compound, space group, method, result
Y2CrZnC, #123, r2SCAN, mean Bader charge (Y) 1.63 e; mean Bader charge (Cr) 0.25 e; mean Bader charge (Zn) -1.44 e; mean Bader charge (C) -2.07 e
rutile-type ruthenium dioxide, -, r2SCAN, mean Bader charge (Ru) 1.89 e; mean Bader charge (O) -0.94 e